{"formula": "SrInAsO", "sg": "P63mc", "xc": "r²SCAN", "vibrational entropy at 50 K [J/(mol K)]": 17.6, "vibrational entropy at 100 K [J/(mol K)]": 49.2, "vibrational entropy at 200 K [J/(mol K)]": 99.2, "vibrational entropy at 298 K [J/(mol K)]": 134.4, "vibrational entropy at 600 K [J/(mol K)]": 200.8, "vibrational entropy at 1000 K [J/(mol K)]": 250.8}
{"formula": "Fe₄NiO₈Zn", "sg": "R3m", "xc": "r2SCAN+U", "vibrational entropy at 50 K [J/(mol K)]": 11, "vibrational entropy at 100 K [J/(mol K)]": 52, "vibrational entropy at 200 K [J/(mol K)]": 158, "vibrational entropy at 298 K [J/(mol K)]": 255, "vibrational entropy at 600 K [J/(mol K)]": 468, "vibrational entropy at 1000 K [J/(mol K)]": 638}
{"formula": "Bi₂ClO₄Sm", "sg": "P4/mmm", "xc": "r²SCAN", "vibrational entropy at 50 K [J/(mol K)]": 24.8, "vibrational entropy at 100 K [J/(mol K)]": 74.4, "vibrational entropy at 200 K [J/(mol K)]": 157.6, "vibrational entropy at 298 K [J/(mol K)]": 221.6, "vibrational entropy at 600 K [J/(mol K)]": 349.6, "vibrational entropy at 1000 K [J/(mol K)]": 448.8}
{"formula": "CuAuAl2Se4", "sg": "I-42m", "xc": "r²SCAN", "vibrational entropy at 50 K [J/(mol K)]": 64.0, "vibrational entropy at 100 K [J/(mol K)]": 131.2, "vibrational entropy at 200 K [J/(mol K)]": 234.4, "vibrational entropy at 298 K [J/(mol K)]": 305.6, "vibrational entropy at 600 K [J/(mol K)]": 439.2, "vibrational entropy at 1000 K [J/(mol K)]": 540.0}
{"formula": "La2(CN2)3", "sg": "C2/m", "xc": "r²SCAN", "vibrational entropy at 50 K [J/(mol K)]": 18, "vibrational entropy at 100 K [J/(mol K)]": 62, "vibrational entropy at 200 K [J/(mol K)]": 147, "vibrational entropy at 298 K [J/(mol K)]": 216, "vibrational entropy at 600 K [J/(mol K)]": 360, "vibrational entropy at 1000 K [J/(mol K)]": 482}
{"formula": "As₂BK₃", "sg": "C2/c", "xc": "r2SCAN+rVV10", "vibrational entropy at 50 K [J/(mol K)]": 42.6, "vibrational entropy at 100 K [J/(mol K)]": 103.8, "vibrational entropy at 200 K [J/(mol K)]": 184.8, "vibrational entropy at 298 K [J/(mol K)]": 237.6, "vibrational entropy at 600 K [J/(mol K)]": 336.6, "vibrational entropy at 1000 K [J/(mol K)]": 411.0}
{"formula": "HfSSe", "sg": "P3m1", "xc": "r2SCAN+rVV10", "vibrational entropy at 50 K [J/(mol K)]": 12.9, "vibrational entropy at 100 K [J/(mol K)]": 35.7, "vibrational entropy at 200 K [J/(mol K)]": 74.1, "vibrational entropy at 298 K [J/(mol K)]": 100.8, "vibrational entropy at 600 K [J/(mol K)]": 151.2, "vibrational entropy at 1000 K [J/(mol K)]": 189.0}
{"formula": "CaLiSb", "sg": "Pnma", "xc": "r²SCAN", "vibrational entropy at 50 K [J/(mol K)]": 10.2, "vibrational entropy at 100 K [J/(mol K)]": 33.0, "vibrational entropy at 200 K [J/(mol K)]": 70.5, "vibrational entropy at 298 K [J/(mol K)]": 96.9, "vibrational entropy at 600 K [J/(mol K)]": 147.0, "vibrational entropy at 1000 K [J/(mol K)]": 184.5}